Computed values

Q: What does r²SCAN and HSE06 give for GaRuF6 (space group R-3, #148)?
A: The strongest infrared line is 536 cm-1, the strongest infrared line's intensity is 1094 km/mol, the total infrared intensity is 2482 km/mol and the highest polar longitudinal frequency is 655 cm-1.